rhombohedral Co1 O1 Sc2 (R-3m) by BEEF-vdW → unit cell volume (hexagonal axes) 167.0 Å³, number of atoms in the cell 12
triclinic In4 Pd3 Pt5 (P-1) by HSEsol → conventional cell volume (12 atoms) 193.2 Å³